Calculated properties

compound	symmetry	theory	result
AlB2-type HfB2	P6/mmm	r²SCAN	logarithmic mean energy of the phonons that couple in r2SCAN 39.2 meV; product of λ and the phonons' mean square energy in r2SCAN 441 meV²
rock-salt hafnium(III) nitride	Fm-3m, cubic	r²SCAN	logarithmic mean energy of the phonons that couple in r2SCAN 22.3 meV; London penetration depth without defects in r2SCAN 30 nm; coherence length without defects in r2SCAN 57 nm; spread of the superconducting gap over the Fermi surface in r2SCAN 51 %; product of λ and the phonons' mean square energy in r2SCAN 1197 meV²